Os₂WV₂Si in No. 65 / r²SCAN / magnetic moment: 0.00 μB/formula unit
CoAl2Cr3S8 in R3m / r²SCAN / magnetic moment: 0.00 μB/formula unit
AlBa₃O₅ in No. 62 / r²SCAN / magnetic moment: 0.00 μB/formula unit
C14 Fe₂Hf in No. 194 / r²SCAN / magnetic moment: 3.68 μB/formula unit